DFT results

r2SCAN run on Li2ZrBr5Cl in Cc finished: ΔE_f = -1.8 eV/atom